r²SCAN predicts that CuYLa$_{2}$O$_{5}$ (P2$_{1}$/m) has a crystal density of 5.47 g cm⁻³, an E$_{compound}$ − E$_{competing}$ phases of 69 meV per atom and an atomisation energy per atom of 6.49 eV per atom. r2SCAN+U+rVV10 predicts that C$_{3}$H$_{9}$F$_{6}$N$_{3}$O$_{2}$V$_{2}$ (P222$_{1}$) has a crystal density of 2.26 g cm⁻³. r2SCAN+rVV10 gives a-(Al$_{2}$O$_{3}$)$_{0.76}$(La$_{2}$O$_{3}$)$_{0.24}$ (remark: a learned potential made the glass) a mass per unit volume of 4.124 g cm⁻³, a Young's modulus of 114.880 GPa, an average cation CN of 5.079, a bond length averaged over all bonds of 2.043 Å and an energy of formation of -3.373 eV per atom. r²SCAN gives CuAg$_{2}$PO$_{4}$ (P1) a crystal density of 6.10 g cm⁻³, an E$_{compound}$ − E$_{competing}$ phases of 67 meV per atom and an atomisation energy per atom of 4.30 eV per atom. r2SCAN+rVV10 predicts that amorphous Ge23As20In6S51 (remark: a learned potential made the glass) has a volumetric mass density of 3.58 g cm⁻³. r2SCAN+U gives Cr$_{2}$NiCuO$_{8}$ (C2/m) a crystal density of 4.20 g cm⁻³. r²SCAN predicts that YSc4Ir5 (P4/mmm) has a crystal density of 11.84 g cm⁻³ and an average nearest-neighbor distance ⟨d$_{NN}$⟩ of 2.795 Å. r2SCAN+rVV10 predicts that a-Ge$_{23}$Te$_{30}$Se$_{47}$ (remark: a learned potential made the glass) has a volumetric mass density of 4.67 g cm⁻³. r²SCAN predicts that VTa$_{3}$O$_{8}$ (Cmmm) has a crystal density of 8.68 g cm⁻³, an E$_{compound}$ − E$_{competing}$ phases of 25 meV per atom and an atomisation energy per atom of 7.20 eV per atom. r²SCAN gives PbNdMgOsO6 (P21) a crystal density of 8.87 g cm⁻³ and an E$_{compound}$ − E$_{competing}$ phases of -8 meV per atom. r²SCAN predicts that Ti$_{15}$NiMg$_{16}$O$_{48}$ (R3) has a crystal density of 3.97 g cm⁻³, an E$_{compound}$ − E$_{competing}$ phases of 33 meV per atom and an atomisation energy per atom of 6.10 eV per atom. r2SCAN+rVV10 gives NiBa$_{3}$P$_{2}$ (Pnma) a crystal density of 5.24 g cm⁻³, an E$_{compound}$ − E$_{competing}$ phases of 101 meV per atom and an atomisation energy per atom of 4.06 eV per atom. r²SCAN gives SnTi$_{2}$CaO$_{6}$ (Pmc2$_{1}$) a crystal density of 4.87 g cm⁻³, an E$_{compound}$ − E$_{competing}$ phases of 72 meV per atom and an atomisation energy per atom of 6.11 eV per atom. r²SCAN predicts that Mo$_{8}$Ni$_{3}$N$_{12}$ (C2/m) has a crystal density of 8.05 g cm⁻³, an E$_{compound}$ − E$_{competing}$ phases of 54 meV per atom, an atomisation energy per atom of 5.47 eV per atom and a D(E$_{F}$) of 0.16 per eV per atom. r2SCAN+U predicts that WLaBa$_{2}$O$_{6}$ (P2$_{1}$/c) has a crystal density of 7.17 g cm⁻³. r²SCAN predicts that NiY$_{4}$S$_{3}$ (P2/c) has a crystal density of 4.91 g cm⁻³, an E$_{compound}$ − E$_{competing}$ phases of 28 meV per atom, an atomisation energy per atom of 5.53 eV per atom and a D(E$_{F}$) of 0.40 per eV per atom. r²SCAN predicts that In$_{2}$SiF$_{6}$ (P$\bar{3}$m1) has a crystal density of 4.43 g cm⁻³. r2SCAN+rVV10 predicts that Mo$_{2}$S$_{5}$ (molybdenum(V) sulfide) (Cm) has a crystal density of 4.05 g cm⁻³, an E$_{compound}$ − E$_{competing}$ phases of 17 meV per atom and an atomisation energy per atom of 4.75 eV per atom. r²SCAN gives AgMn$_{3}$Ca$_{2}$Ge$_{4}$ (C222) a crystal density of 5.442 g cm⁻³, an average nearest-neighbor distance ⟨d$_{NN}$⟩ of 2.679 Å, a unit-cell parameter a of 5.987 Å, a b-axis lattice constant of 10.95 Å, a lattice constant c of 5.992 Å and a mean interatomic distance between silver and its 4 nearest neighbouring atoms of 2.648 Å. r²SCAN gives Sr8Al7 (P213) a crystal density of 2.85 g cm⁻³. r²SCAN predicts that LiSc$_{2}$S$_{4}$H (Pm) has a crystal density of 2.38 g cm⁻³, an E$_{compound}$ − E$_{competing}$ phases of 51 meV per atom and an atomisation energy per atom of 4.64 eV per atom. r2SCAN+rVV10 gives glassy Si$_{23.5}$Al$_{16.3}$O$_{37.3}$N$_{22.9}$ (remark: a learned potential made the glass) a mass per unit volume of 2.938 g cm⁻³, a Young's modulus of 164.150 GPa, an average cation CN of 4.185, a bond length averaged over all bonds of 1.756 Å and an energy of formation of -2.265 eV per atom. r2SCANh gives Pt$_{31}$GeS$_{32}$ (Imm2) a crystal density of 9.95 g cm⁻³. r2SCAN+rVV10 gives Ta$_{2}$IrO$_{7}$ (Pnma) a crystal density of 9.60 g cm⁻³, an E$_{compound}$ − E$_{competing}$ phases of 57 meV per atom, an atomisation energy per atom of 6.85 eV per atom and a D(E$_{F}$) of 0.07 per eV per atom. r2SCAN+rVV10 gives Bi$_{10}$Ca$_{2}$O$_{17}$ (P1) a crystal density of 8.38 g cm⁻³, an E$_{compound}$ − E$_{competing}$ phases of 38 meV per atom and an atomisation energy per atom of 4.29 eV per atom. r²SCAN predicts that Ta5W4Ni (P4/mmm) has a crystal density of 17.26 g cm⁻³, an average nearest-neighbor distance ⟨d$_{NN}$⟩ of 2.760 Å, a unit-cell parameter a of 3.221 Å, a lattice constant c of 15.75 Å and a Ni-site bond length averaged over the 8 nearest neighbours of 2.710 Å. r²SCAN predicts that Hf4Zr3N (P6322) has a crystal density of 10.20 g cm⁻³, an E$_{compound}$ − E$_{competing}$ phases of 22 meV per atom, an atomisation energy per atom of 6.43 eV per atom and a D(E$_{F}$) of 0.73 per eV per atom. r²SCAN predicts that Ni$_{4}$ZrMg (F$\bar{4}$3m) has a crystal density of 7.39 g cm⁻³, an E$_{compound}$ − E$_{competing}$ phases of -36 meV per atom, an atomisation energy per atom of 4.72 eV per atom and a D(E$_{F}$) of 0.49 per eV per atom. r2SCAN+rVV10 gives NiSe$_{4}$ (I4/mmm) a crystal density of 5.20 g cm⁻³, an E$_{compound}$ − E$_{competing}$ phases of 338 meV per atom, an atomisation energy per atom of 3.01 eV per atom and a D(E$_{F}$) of 0.55 per eV per atom. r²SCAN predicts that MoTmO$_{4}$Cl (C2/m) has a crystal density of 5.20 g cm⁻³. r²SCAN predicts that amorphous Ti$_{50}$Zr$_{50}$ alloy (at.%) (remark: a learned potential made the glass) has a volumetric mass density of 5.68 g cm⁻³. r²SCAN gives SrMg5Hg2 (Immm) a crystal density of 5.07 g cm⁻³, an E$_{compound}$ − E$_{competing}$ phases of 10 meV per atom, an atomisation energy per atom of 1.68 eV per atom and a D(E$_{F}$) of 0.46 per eV per atom.